Computed values

LDA gives arsenic at the selenium position (As_Se) (next to 4 Cd) in Be1 Cd4 Se5 in I4̄ (1/15 substitution) (remark: doubtful: the moment doesn't fit the electron count, so bands are partly filled on this k-mesh) a net spin moment of the cell of 0.763 μB and a largest spin moment on one atom of 0.165 μB.

r2SCAN gives chromium at the iron position (Cr_Fe) in Fe1 Li1 O4 P1 in Cmcm (1/4 substitution) a net spin moment of the cell of 16 μB and a largest spin moment on one atom of 3.561 μB.

r2SCANh predicts that lanthanum at the hafnium position (La_Hf) (site 1 of 2) in Hf3 S8 Sn1 in P2/m (1/6 substitution) (remark: doubtful) has a net spin moment of the cell of 0.500 μB and a largest spin moment on one atom of 0.174 μB.

PBEsol gives S substituting for Cl in Cs2TiF4Cl2 in C2/m (1 in 8) a net spin moment of the cell of 1 μB and a largest spin moment on one atom of 0.656 μB.

HSE06 gives antimony at the tellurium position (Sb_Te) (site 2 of 2) in ordered PbSe₀.₅Te₀.₅ in Imma (with 12.5% antimony) (remark: doubtful) a net spin moment of the cell of 0.000 μB and a largest spin moment on one atom of 0.000 μB.